Simulation summary

| Crystal | Space group | Theory | Remark | Total magnetic moment [μB per formula unit] |
|---|---|---|---|---|
| AlZn2LiS4 | Pc, #7 | r²SCAN | - | 0.00 |
| TlSe | Fm-3m | r²SCAN | - | 0.00 |
| Co2PdPt2Mn | P4mm, #99 | r2SCAN+rVV10 | another spin order may be lower | 8.97 |
| VMoC | I41md | r²SCAN | - | 0.00 |
| Ba3PBr3 | Pmmm | r²SCAN | - | 0.00 |
| Sn4Cu8Ca3 | P63mc, #186 | r²SCAN | - | 0.00 |
| Rh4TiSc3SbTe3 | P-43m, #215 | r²SCAN | - | 0.00 |
| TaCs4S4I | Pmc21, #26 | r²SCAN | - | 0.00 |